Computed values

At the the study of adsorption in BEEF-vdW (on RPBE's structures) level, the (001) surface of La$_2$PbSb$_2$Te$_2$Se (space group P4/nmm, No. 129) (slab: large) shows a BEEF-vdW ensemble uncertainty in the O adsorption energy of 0.46 eV.